DFT results

## Ti2VBi (P4/mmm)
HSE12s results
cell volume V: 69.71 Å³
number of formula units Z: 1
volume per atom: 17.43 Å³

## ordered Al0.5Ga0.5Se (Cm)
r²SCAN+D3(BJ) results
conventional cell volume (24 atoms): 594.7 Å³

## realgar (As4S4) (P21/c)
r²SCAN+rVV10 results
cell volume V: 800.3 Å³
number of atoms in the cell: 32

## Al3Au (I4/mmm)
PBEsol results
unit-cell volume: 130.3 Å³
number of atoms in the cell: 8
volume per atom: 16.28 Å³

## Li5OsO6 (C2/m)
r²SCAN results
cell volume V: 204.5 Å³
number of atoms in the cell: 24

## Lu2SnSe (R-3m)
r²SCAN results
unit cell volume (hexagonal axes): 306.9 Å³
number of formula units Z: 3

## Zn2SbV3O8 (R-3m)
r²SCAN results
remark: not the ground state
volume of the unit cell (hexagonal axes): 475.4 Å³
number of formula units Z: 3

## Cd2InSbO6 (R3)
PET-OMat-S (machine-learned potential) results
unit cell volume (hexagonal axes, 30 atoms): 392.9 Å³

## Sc5AgSe8 (I-4)
PBEsol results
unit cell volume (Z = 2): 632.1 Å³

## Li4Fe4As3Bi (P4mm)
MACE-MPA-0 (machine-learned potential) results
unit cell volume: 186.2 Å³
number of formula units Z: 1

## Si3C (Pmn21)
GFN1-xTB (tight binding) results
cell volume V (8 atoms): 128.5 Å³

## SrO (P63/mmc)
PBEsol results
conventional cell volume (Z = 2): 66.10 Å³